DFT results

At the derived from diffusion Monte Carlo on cohesion (with LDA's fixed nodes) and from the RPA on formation and cohesion (on r²SCAN's orbitals) level, Al2SiTe [I-42d] shows a shortfall of the RPA's cohesive energy of 0.18 eV per atom.